We ran SevenNet-0 (machine-learned potential) on chalcopyrite MgSiAs2 and found that its conventional cell volume is 386.2 Å³ and its number of formula units Z is 4.
When tetragonal FeLaSi (space group P4/nmm) is calculated with r2SCAN, the conventional cell volume is 124.0 Å³ and the number of atoms in the cell is 6.
When tetragonal SrTe2 (space group I4/mcm) is calculated with r2SCAN, the conventional cell volume is 423.3 Å³ and the number of atoms in the cell is 12.
When tetragonal InBiF8 (space group I4/m) is calculated with HSE06+D3, the conventional cell volume (Z = 2) is 460.0 Å³.
We ran r2SCAN on ScAl3O6 (space group C222) and found that its conventional cell volume is 275.4 Å³ and its number of atoms in the cell is 20.
When orthorhombic NiRu5Ge3Si3 (space group Imm2) is calculated with PBEsol, the conventional cell volume (24 atoms) is 307.4 Å³.
When tetragonal InPt4Mg (space group I4/mmm) is calculated with PBEsol, the conventional cell volume is 378.5 Å³ and the number of formula units Z is 4.
When trigonal CdKSbBr6 (space group P312) is calculated with r2SCAN, the conventional cell volume (Z = 1) is 323.4 Å³.
When tetragonal Ru8VTa5Sc2 (space group I4/mmm) is calculated with r2SCAN, the conventional cell volume is 497.5 Å³ and the number of formula units Z is 2.
We ran r2SCAN on rhombohedral Sc4AsS3 (space group R-3m) and found that its conventional cell volume (hexagonal axes, Z = 3) is 442.1 Å³.
We ran r2SCAN on Hf15ZrO32 (space group Im-3m) and found that its conventional cell volume is 1025 Å³, its number of formula units Z is 2 and its volume per atom is 10.68 Å³.
When tetragonal AlCu6Ge (space group P4/mmm) is calculated with PET-OMat-S (machine-learned potential), the conventional cell volume is 100.6 Å³ and the number of formula units Z is 1.